Calculated properties

With r2SCAN meta-GGA, we obtain for Cd₂FeSbO₆ in No. 146 a free path beyond which half of the heat is carried at 300 K by the Boltzmann equation in r2SCAN of 63.0 nm and a share of the heat-carrying phonons' scattering that is by four-phonon collisions at 300 K by the Boltzmann equation in r2SCAN of 7.2 %.